Calculated properties

HSEsol run on ZrAl2Ga (space group I4/mmm) finished: unit-cell volume (8 atoms) = 137.1 Å³, volume per atom = 17.14 Å³
MACE-MPA-0 (machine-learned potential) run on TlCdPCl6 (space group P312) finished: cell volume V (9 atoms) = 278.2 Å³
PBE run on half-Heusler LiMgSb (space group #216) finished: unit cell volume = 293.6 Å³, number of atoms in the cell = 12
PET-OMat-S (machine-learned potential) run on GeSc2SeTe3 (space group Imm2) finished: conventional cell volume (Z = 2) = 394.5 Å³
PBEsol run on AgPtAu6 (space group I4/mmm) finished: unit cell volume = 270.1 Å³, number of formula units Z = 2
r2SCAN+rVV10 run on Br12 La7 N1 (space group #148) finished: unit cell volume (hexagonal axes, 60 atoms) = 1908 Å³, volume per atom = 31.80 Å³
HSE06 run on RuCo2NiSi2 (space group P3m1) (remark: doubtful) finished: unit-cell volume (6 atoms) = 68.63 Å³
r²SCAN run on Be1 O4 W1 (space group #141) finished: volume of the conventional unit cell (Z = 4) = 215.5 Å³
PBEsol run on ScTiO (space group P4/nmm) finished: unit cell volume = 77.91 Å³, number of atoms in the cell = 6
r2SCAN+rVV10 run on As3 Ba1 Cu3 K2 (space group #167) finished: volume of the unit cell (hexagonal axes, Z = 6) = 1306 Å³, volume per atom = 24.19 Å³
PBEsol run on Ba1 O6 Ru2 Sr1 (space group #121) finished: unit cell volume (20 atoms) = 245.1 Å³
r2SCAN+D4 run on Al5P3As2 (space group R3m) finished: unit-cell volume (hexagonal axes) = 637.6 Å³, number of atoms in the cell = 30, volume per atom = 21.25 Å³